When Ba2Pd4InGe3 in P-4m2 is calculated with DFT (r2SCAN), the convex hull distance ΔE_hull is 47 meV atom⁻¹, the cohesion energy is 4.12 eV atom⁻¹, the electronic density of states at the Fermi level N(EF) is 0.66 per eV per atom, the γ_band is 15.5 mJ/(mol K²) and the density is 7.86 g cm⁻³.